Simulation summary

Calculations on GdPSe2S2 in P-1 with r2SCAN+rVV10 yield a valence band DOS mass of 3.1 m₀, a VB effective density of states at 300 K of 1.3e+20 cm⁻³ and a VB1–VB2 splitting in the spin channel of the VBM of 0.08 eV.
With r2SCAN+rVV10, we obtain for LaSbS3 in P21/c a valence band DOS mass of 0.78 m₀, a VB effective density of states at 300 K of 1.7e+19 cm⁻³ and an energy separation between the two highest valence bands of 0.43 eV.
Calculations on Pb3O5S in Cmc21 with r2SCAN+rVV10 yield a valence band DOS mass of 7.5 m₀, a VB effective density of states at 300 K of 5.1e+20 cm⁻³ and an energy separation between the two highest valence bands of 0.09 eV.
Calculations on SnPb2S2Cl2 in C2/m with r2SCAN+rVV10 yield a valence band DOS mass of 1.9 m₀, a VB effective density of states at 300 K of 6.8e+19 cm⁻³ and an energy separation between the two highest valence bands of 1.08 eV.
With r2SCAN+rVV10, we obtain for YInBr6 in C2 a valence band DOS mass of 2.8 m₀, a VB effective density of states at 300 K of 1.2e+20 cm⁻³ and an energy separation between the two highest valence bands of 0.08 eV.
With r2SCAN+rVV10, we obtain for CuSeO3 in C2/m a valence band DOS mass of 3.3 m₀, a VB effective density of states at 300 K of 1.5e+20 cm⁻³ and a VB1–VB2 splitting in the spin channel of the VBM of 0.85 eV.
With r2SCAN+rVV10, we obtain for C6H16Ag2Cl4N2 in P21/c a valence band DOS mass of 6.8 m₀, a VB effective density of states at 300 K of 4.5e+20 cm⁻³ and an energy separation between the two highest valence bands of 0.00 eV.
With r2SCAN+rVV10, we obtain for LiH2Cl in Amm2 a valence band DOS mass of 11 m₀, a VB effective density of states at 300 K of 9.6e+20 cm⁻³ and an energy separation between the two highest valence bands of 0.06 eV.
Calculations on HfS2Cl2 in C2/m with r2SCAN+rVV10 yield a valence band DOS mass of 8.3 m₀, a VB effective density of states at 300 K of 6e+20 cm⁻³ and an energy separation between the two highest valence bands of 0.66 eV.
With r2SCAN+rVV10, we obtain for Na7O2I3 in Cmmm a valence band DOS mass of 6.8 m₀, a VB effective density of states at 300 K of 4.5e+20 cm⁻³ and an energy separation between the two highest valence bands of 0.00 eV.
Calculations on GaAgP2Se6 in Pbca with r2SCAN+rVV10 yield a valence band DOS mass of 2.7 m₀, a VB effective density of states at 300 K of 1.1e+20 cm⁻³ and an energy separation between the two highest valence bands of 0.00 eV.
With r2SCAN+rVV10, we obtain for C4H6FKN2O6S in P-1 a valence band DOS mass of 13 m₀, a VB effective density of states at 300 K of 1.2e+21 cm⁻³ and an energy separation between the two highest valence bands of 0.01 eV.
With r2SCAN+rVV10, we obtain for CdGeI4 in C2/m a valence band DOS mass of 2.8 m₀, a VB effective density of states at 300 K of 1.2e+20 cm⁻³ and an energy separation between the two highest valence bands of 0.51 eV.
Calculations on AuSbS2 in P-1 with r2SCAN+rVV10 yield a valence band DOS mass of 3.9 m₀, a VB effective density of states at 300 K of 1.9e+20 cm⁻³ and an energy separation between the two highest valence bands of 0.00 eV.